First-principles data

Task: estimate the r2SCAN result for triclinic FrAm(SO4)2 in P-1.
Answer: volume of the unit cell 224.3 Å³, number of formula units Z 1 and volume per atom 18.69 Å³